Calculated properties

* YScB12 in P4/mmm: r²SCAN E_above_hull 82 meV per atom, cohesive energy per atom 6.25 eV atom⁻¹, electronic density of states at the Fermi level N(EF) 0.15 per eV per atom, unrenormalized Sommerfeld coefficient γ0 4.9 mJ/(mol K²), density 3.23 g cm⁻³
* Mg3La4 in I4/mmm: r²SCAN E_above_hull 71 meV per atom, cohesive energy per atom 3.02 eV atom⁻¹, electronic density of states at the Fermi level N(EF) 0.96 per eV per atom, unrenormalized Sommerfeld coefficient γ0 15.82 mJ/(mol K²), density 4.68 g cm⁻³
* Ga2Ta2Y in I4/mmm: r²SCAN E_above_hull 106 meV per atom, cohesive energy per atom 5.53 eV atom⁻¹, electronic density of states at the Fermi level N(EF) 0.66 per eV per atom, unrenormalized Sommerfeld coefficient γ0 7.70 mJ/(mol K²), density 10 g cm⁻³, ΔHf (incl. SOC) -0.382 eV atom⁻¹
* Zn5PdCa2 in Cmcm: r²SCAN E_above_hull 53 meV per atom, cohesive energy per atom 2.32 eV atom⁻¹, electronic density of states at the Fermi level N(EF) 0.42 per eV per atom, unrenormalized Sommerfeld coefficient γ0 7.84 mJ/(mol K²), density 5.53 g cm⁻³
* Mn2CrAsN in I-42m: r²SCAN E_above_hull 105 meV per atom, cohesive energy per atom 3.98 eV atom⁻¹, electronic density of states at the Fermi level N(EF) 0.32 per eV per atom, unrenormalized Sommerfeld coefficient γ0 3.80 mJ/(mol K²), density 6.25 g cm⁻³
* Sr3Al3Si2 in Cmcm: r²SCAN E_above_hull 45 meV per atom, cohesive energy per atom 3.59 eV atom⁻¹, electronic density of states at the Fermi level N(EF) 0.35 per eV per atom, unrenormalized Sommerfeld coefficient γ0 6.48 mJ/(mol K²), density 3.10 g cm⁻³
* InMg11Y in C2/m: r²SCAN E_above_hull 52 meV per atom, cohesive energy per atom 2.02 eV atom⁻¹, electronic density of states at the Fermi level N(EF) 0.34 per eV per atom, unrenormalized Sommerfeld coefficient γ0 10.4 mJ/(mol K²), density 2.58 g cm⁻³
* GaRh2YGd in Imm2: r²SCAN E_above_hull 0.0 meV per atom, cohesive energy per atom 5.26 eV atom⁻¹, electronic density of states at the Fermi level N(EF) 0.48 per eV per atom, unrenormalized Sommerfeld coefficient γ0 5.65 mJ/(mol K²), density 8.62 g cm⁻³